DFT results

Crystal  Space group  Functional  Remark  Orientationally averaged effective hole mass (harmonic average) [m_0]
monoclinic francium silver chloride Fr₂Ag₃Cl₅  C2/m  r2SCAN+SOC  doubtful  2.292